Computed values

When Ta3S2 [I4/mmm] (on the lattice of V3S2) is calculated with rVV10 (remark: doubtful: a control may not isolate what it is meant to, or may not be quite as described), the lowest zone-center optical phonon frequency (negative if imaginary) is 90.74 1/cm.

When Nb2PdTe6 [C2/m] is calculated with HSE06, the computed bandgap energy is 0.00 eV.